DFT results

compound	symmetry	case	functional	remark	result
Ge1 O4 Pd1	C2/m, #12	conduction-band electrons	HSE06+SOC	-	S (300 K, doping 1e+18 cm⁻³) -604 μV K⁻¹; S (300 K, doping 1e+19 cm⁻³) -406 μV K⁻¹; S (300 K, doping 1e+20 cm⁻³) -211 μV K⁻¹; S (300 K, doping 1e+21 cm⁻³) -48 μV K⁻¹
zinc-blende GaN	F-43m	electrons	r2SCAN+SOC	-	S (300 K, doping 1e+18 cm⁻³) -272 μV K⁻¹; S (300 K, doping 1e+19 cm⁻³) -106 μV K⁻¹; S (300 K, doping 1e+20 cm⁻³) -28 μV K⁻¹
monazite-type yttrium orthophosphate	-	hole transport	HSE06+SOC	The holes are so heavy that they may hop rather than move in bands, which the calculation assumes	S (300 K, doping 1e+18 cm⁻³) 733 μV K⁻¹; S (300 K, doping 1e+19 cm⁻³) 535 μV K⁻¹; S (300 K, doping 1e+20 cm⁻³) 337 μV K⁻¹; S (300 K, doping 1e+21 cm⁻³) 141 μV K⁻¹
melilite-type Y2Be2GeO7	-	conduction-band electrons	HSE06+SOC	-	S (300 K, doping 1e+18 cm⁻³) -407 μV K⁻¹; S (300 K, doping 1e+19 cm⁻³) -216 μV K⁻¹; S (300 K, doping 1e+20 cm⁻³) -71 μV K⁻¹